DFT results

Formula, Space group, Functional, Remark, Computed optical gap E_opt from G_0W_0 plus the Bethe-Salpeter equation [eV], G0W0-BSE energy of the first direct exciton [eV], Computed Eb of the optical-gap exciton [eV]
Ba2HoTaO6, I4/m, G0W0 with the Bethe-Salpeter equation (from r2SCAN), 4f levels left out, 4.92, 4.95, 0.69